Crystal; Space group; Functional; Thermal pressure coefficient along the a axis at room temperature [MPa/K]; Thermal pressure coefficient along the b axis at room temperature [MPa/K]; Temperature derivative of thermal pressure in the c direction at room temperature [MPa/K]
rhombohedral IrLu6O12; R-3, No. 148; r²SCAN; 3.8; 3.8; 3.7